Computed values

According to N12, tetragonal TaNb₂Mo₂Rh (#107) has a volume of the conventional unit cell (24 atoms) of 389.7 Å³. According to DFT-PBEsol, MgPtIn (I4mm) has a cell volume V of 106.0 Å³, a number of formula units Z of 2 and a volume per atom of 17.66 Å³. According to r2SCAN+rVV10, orthorhombic CsAgCmSe₃ (#63) has a conventional cell volume (24 atoms) of 724.6 Å³. At the r2SCAN+U level, triclinic CrSn₂V₃(PO₄)₆ (#1) shows a unit cell volume (36 atoms) of 457.2 Å³ and a volume per atom of 12.70 Å³. According to DFT-HSE06, tetragonal SrLa₂Te₂F₄ (#139) has a volume of the conventional unit cell (Z = 2) of 380.7 Å³ and a volume per atom of 21.15 Å³. According to DFT-r2SCAN, tetragonal MgAg₂SbS₄ (#121) has a unit cell volume (16 atoms) of 392.5 Å³. According to BEEF-vdW, tetragonal Sr₂SiO₄ (#139) has a unit cell volume of 174.6 Å³ and a number of formula units Z of 2. At the DFT-PBE level, orthorhombic LuCoGe (#62) shows a cell volume (Z = 4) of 200.0 Å³. According to DFT-PBE, cubic Ga (#229) has a unit cell volume (2 atoms) of 38.38 Å³. According to DFT-PBEsol, SrAl2HfO6 (R32) has a unit-cell volume (hexagonal axes) of 304.1 Å³ and a number of formula units Z of 3. At the DFT-r2SCAN level, K4Ge4As2SbP (Cm) shows a unit cell volume (24 atoms) of 670.8 Å³ and a volume per atom of 27.95 Å³. At the DFT-r2SCAN level, orthorhombic Nb₃Al₅ (#65) shows a unit cell volume (16 atoms) of 260.8 Å³ and a volume per atom of 16.30 Å³.